Task: estimate the r²SCAN + SOC result for electrons in BaTeF6 (space group Fdd2) (remark: The electrons are so heavy that they may hop rather than move in bands, which the calculation assumes).
Answer: S (900 K, doping 1e+18 cm⁻³) -751 uV/K, S (900 K, doping 1e+19 cm⁻³) -553 uV/K, S (900 K, doping 1e+20 cm⁻³) -354 uV/K and S (900 K, doping 1e+21 cm⁻³) -154 uV/K